DFT results

- AlBP$_{2}$ (R3m), +0.8% uniaxial strain along [0001]: PBEsol on HSE06 bands with spin–orbit coupling mean electron mobility transverse to the applied stress at 300 K 351.0 cm²/(V s)